With r2SCAN+rVV10, we obtain for BaZnS2 [Pnma] a ⟨V_Bader⟩(Ba) of 25.9 Å3, a ⟨V_Bader⟩(Zn) of 13.1 Å3 and a ⟨V_Bader⟩(S) of 29.4 Å3.